Task: estimate the DFT-r2SCAN result for KAsO3 [P212121].
Answer: energy above hull (E_hull) 10 meV per atom, atomisation energy per atom 4.11 eV atom⁻¹ and D_calc 3.06 g/cm^3

Task: estimate the DFT-r2SCAN result for H_i at the CoSi2(111)/Si(111) interface, type A (1.95 x 10^14 cm^-2) (remark: an idealized interface; this method failed its lab check).
Answer: n-type Schottky barrier height 0.29 eV and valence-band Schottky barrier 0.48 eV

Task: estimate the DFT-r2SCAN result for Sr2RhIrAl4 [Amm2].
Answer: free-carrier plasma frequency 4.05 eV, root mean square (RMS) electron velocity on the Fermi surface 5.59 ×10⁵ m/s, ρ·λ 18.4 ×10⁻¹⁶ Ω m², lowest plasma frequency ωp 2.12 eV, maximum plasma frequency 4.99 eV and resistivity × MFP along the best axis 12.7 ×10⁻¹⁶ Ω m²

Task: estimate the DFT-r2SCAN result for ScRhSn [P6_3/mmc].
Answer: enthalpy of formation -0.86 eV atom⁻¹

Task: estimate the r²SCAN+rVV10 result for InGaThBr6 [P-31c].
Answer: effective mass of holes in the a–b plane 0.89 m0 and hole eff. mass (c direction) 2.5 m0

Q: What does DFT-r2SCAN give for InPS4 [I-4]?
A: The rms displacement of In along c at 298 K is 0.127 angstrom, the root mean square atomic displacement (In, ⊥ c, 298 K) is 0.116 angstrom, the rms displacement of P along c at 298 K is 0.108 angstrom, the root mean square atomic displacement (P, ⊥ c, 298 K) is 0.107 angstrom, the rms displacement of S along c at 298 K is 0.142 angstrom and the root mean square atomic displacement (S, ⊥ c, 298 K) is 0.124 angstrom.

Task: estimate the DFT-r2SCAN result for the 193Ir Mössbauer effect in CoIrGe [Pnma].
Answer: iridium isomer shift referenced to metallic iridium -0.40 mm/s

Task: estimate the DFT-r2SCAN result for WPt3Zn2 [P4/mmm].
Answer: ε1 at 633 nm -2.3 and imaginary part of the relative permittivity at 633 nm 23

Q: What does DFT-r2SCAN give for Ba2Ag2Au4Al [I4/mmm]?
A: The volume is 24.3 Å3/atom.

Task: estimate the the RPA on the volume (on r²SCAN's orbitals) result for davidlloydite (Zn3(AsO4)2·4H2O).
Answer: V0 (RPA) 9.74 Å3/atom

Q: What does DFT-r2SCAN give for Hf5Zn4Al [P4/mmm]?
A: The stiffness matrix element C33 is 132.8 GPa, the stiffness matrix element C44 is 85.65 GPa, the Poisson's ratio (Hill) is 0.350, the longitudinal sound velocity vl (polycrystalline) is 4.029 km s⁻¹, the S-wave velocity of the polycrystalline material is 1.935 km s⁻¹ and the ΘD (elastic) is 248.0 K.

Task: estimate the DFT-r2SCAN result for Mg3PdCu2 [P4/mmm].
Answer: worst-axis ρ0λ 10.5 ×10⁻¹⁶ Ω m²

Q: What does the study of doping limits (r²SCAN, against HSE06's band edges) give for Cd4B6O13 [I-43m]?
A: The CBM energy minus n-type Fermi-level pinning energy is -0.31 eV and the p-type pinning energy relative to the VBM is 1.37 eV.

Task: estimate the DFT-PBEsol result for NiAs-type baria [P6_3/mmc] (-3% equibiaxial strain in (10-10)).
Answer: volume 19.6 Å3/atom

Task: estimate the DFT-r2SCAN result for Y3P2Te [P-3m1].
Answer: σ_abs/V for a small spherical nanoparticle in water at λ = 400–700 nm 8.4 μm²/μm³ and σ_abs/V for a small spherical nanoparticle in water at λ = 700–1350 nm 13 μm²/μm³

Task: estimate the DFT-PBEsol result for TiZn3 [P6_3/mmc].
Answer: electronic DOS in a window of about ±0.2 eV centered on the Fermi energy 0.496 states/eV per atom